Calculated properties

LiTlSe2 (No. 119) by r2SCAN+rVV10 -> volume 24.8 Å³/atom